Calculated properties

r²SCAN run on Mn2Ba3S7 (space group No. 139) finished: shortest Mn–S bond length = 2.33 angstrom, shortest Ba–S bond length = 3.16 angstrom
r²SCAN run on Mg3(AsO4)2 (magnesium orthoarsenate) (space group No. 82) finished: shortest As–O bond length = 1.67 angstrom, shortest Mg–O bond length = 2.00 angstrom
r²SCAN run on Fe6Ge2P (space group No. 189) finished: shortest Fe–P bond length = 2.22 angstrom, shortest Fe–Ge bond length = 2.42 angstrom
r²SCAN run on TaRhP (space group P-62m) finished: shortest Rh–P bond length = 2.31 angstrom, shortest Ta–P bond length = 2.51 angstrom
r²SCAN+rVV10 run on NpAgTlCl6 (space group No. 163) finished: shortest Np–Cl bond length = 2.62 angstrom, shortest Ag–Cl bond length = 2.73 angstrom, shortest Tl–Cl bond length = 3.12 angstrom
r²SCAN run on AuAg8F6 (space group No. 147) finished: shortest Ag–F bond length = 2.34 angstrom, shortest Ag–Au bond length = 2.77 angstrom
r²SCAN run on CuCe2LaN4 (space group No. 63) finished: shortest Cu–N bond length = 1.99 angstrom, shortest Ce–N bond length = 2.32 angstrom, shortest La–N bond length = 2.53 angstrom
r²SCAN+rVV10 run on Au3K2CsAs2 (space group No. 166) finished: shortest Au–As bond length = 2.51 angstrom, shortest K–As bond length = 3.35 angstrom, shortest Cs–Au bond length = 3.86 angstrom
r²SCAN run on MgZr2Mo (space group P4/mmm) finished: shortest Zr–Mo bond length = 2.87 angstrom, shortest Mg–Zr bond length = 3.13 angstrom
r²SCAN run on CuTiZr2 (space group No. 123) finished: shortest Zr–Cu bond length = 2.85 angstrom, shortest Zr–Ti bond length = 3.02 angstrom
r²SCAN run on CsOsF6 (caesium hexafluoroosmate(V)) (space group No. 148) finished: shortest Os–F bond length = 1.89 angstrom, shortest Cs–F bond length = 3.11 angstrom
r²SCAN+rVV10 run on SCl2 (space group P212121) finished: shortest S–Cl bond length = 2.02 angstrom
r²SCAN run on Cu3Er2RbS5 (space group No. 63) finished: shortest Cu–S bond length = 2.28 angstrom, shortest Er–S bond length = 2.64 angstrom, shortest Rb–S bond length = 3.29 angstrom
r²SCAN run on GaZnPdIr (space group No. 99) finished: shortest Ir–Ga bond length = 2.58 angstrom, shortest Ir–Zn bond length = 2.64 angstrom, shortest Pd–Ga bond length = 2.64 angstrom
r²SCAN run on Ru3Ta2Si2 (space group No. 160) finished: shortest Ta–Ru bond length = 2.52 angstrom, shortest Ru–Si bond length = 2.53 angstrom
r²SCAN run on Ga2ZnRh4Ni (space group No. 123) finished: shortest Ni–Rh bond length = 2.56 angstrom, shortest Rh–Ga bond length = 2.56 angstrom, shortest Rh–Zn bond length = 2.59 angstrom